{"formula": "C14H20O3", "sg": "P-1, No. 2", "xc": "r2SCAN+rVV10 shifted to the HSE06 gap", "long-wavelength limit of the optical refractive index n∞": 1.62, "electronic dielectric constant": 2.62, "RI at 589 nm": 1.64, "Δn (long-wavelength limit)": 0.106, "birefringence Δn at 589 nm": 0.116, "Abbe no.": 55}
{"formula": "ordered ZnTe0.5S0.5", "sg": "Cm, No. 8", "xc": "DFT-r2SCAN", "elastic constant C11 [GPa]": 115, "elastic constant C12 [GPa]": 30.6, "elastic constant C13 [GPa]": 40.1, "elastic constant C22 [GPa]": 109, "elastic constant C23 [GPa]": 45.0, "elastic constant C33 [GPa]": 98.1}
{"formula": "C2DyW", "sg": "Pnma, No. 62", "xc": "DFT-r2SCAN", "absorption cross section per unit volume of a small sphere in water from 400 to 700 nm [μm²/μm³]": 14, "absorption cross section per unit volume of a small sphere in water from 700 to 1350 nm [μm²/μm³]": 6.8}
{"formula": "IO6Sc2", "sg": "P42/mnm, No. 136", "xc": "DFT-r2SCAN", "reflectivity for light of wavelength 450 nm [%]": 22, "reflectivity for light of wavelength 550 nm [%]": 17, "reflectivity for light of wavelength 633 nm [%]": 15, "reflectivity for light of wavelength 650 nm [%]": 14}
{"formula": "Bi2BrO4Tb", "sg": "P4/mmm, No. 123", "case": "Sn replacing Bi (Sn_{Bi})", "xc": "r2SCAN with HSE06 band edges", "remark": "4f levels left out", "ε(+1/0) − Ev [eV]": 1.18, "donor ionization energy (+1/0) [eV]": 1.09, "acceptor ionization energy (0/-1) [eV]": 1.61, "Ec − ε(0/-1) [eV]": 0.67}
{"formula": "Bi2Pb2Se5", "sg": "P-3m1, No. 164", "xc": "r2SCAN+rVV10", "V/N [Å³/atom]": 29.0}
{"formula": "Ga2I4InNa", "sg": "P2/m, No. 10", "xc": "r2SCAN+rVV10", "electron effective mass at 3° from [101] [mₑ]": 0.23, "effective electron mass in the b direction [mₑ]": 0.24, "electron effective mass at 3° from [10−1] [mₑ]": 0.57}
{"formula": "ordered HgTa0.5Nb0.5O3", "sg": "P1, No. 1", "xc": "DFT-HSE06", "V/N [Å³/atom]": 18.1}
{"formula": "Pt7Ga3", "sg": "C2/m", "xc": "DFT-r2SCAN", "B0 [GPa]": 220}
{"formula": "Cu3Nb4O12", "sg": "Im-3, No. 204", "case": "neutral O vacancy (V_{O}), O-rich conditions", "xc": "DFT-r2SCAN", "energy of formation [eV]": 4.32}
{"formula": "RhV", "sg": "P4/mmm, No. 123", "xc": "DFT-PBEsol", "DOS within ~0.2 eV of EF [states/eV per atom]": 1.075, "average vF [10⁵ m/s]": 4.452, "shear modulus (VRH average) [GPa]": 109.0, "Hill Young's modulus EH [GPa]": 286.9, "elastic modulus C11 [GPa]": 462.0, "elastic modulus C12 [GPa]": 119.7}
{"formula": "Ga2Al4AsSb5", "sg": "Pmm2", "xc": "DFT-PBEsol", "remark": "without LO-TO splitting", "highest Γ-point phonon frequency [1/cm]": 332}
{"formula": "marcasite iron(II) disulfide", "case": "+1.2% uniaxial strain parallel to [010]", "xc": "DFT-r2SCAN", "longest Fe bond length in the first coordination shell [Å]": 2.249, "mean transverse normal strain [%]": -0.098}
{"formula": "Ba2BiO6Os", "sg": "R-3, No. 148", "case": "+0.75% uniaxial strain parallel to [1-100]", "xc": "DFT-r2SCAN", "remark": "not the ground state", "V/N [Å³/atom]": 15.4}
{"formula": "CrFe2B4", "sg": "Immm", "xc": "DFT-r2SCAN", "elastic constant C11 [GPa]": 378, "elastic constant C12 [GPa]": 145, "elastic constant C13 [GPa]": 110, "elastic constant C22 [GPa]": 526, "elastic constant C23 [GPa]": 138, "elastic constant C33 [GPa]": 566}
{"formula": "Al2N3Sc", "sg": "Imm2, No. 44", "xc": "DFT-r2SCAN", "frequency of the lowest Γ-point optical mode (negative values denote imaginary frequencies) [1/cm]": 218.3, "mean high-frequency relative permittivity": 5.106, "isotropically averaged refractive index n(λ → ∞)": 2.260}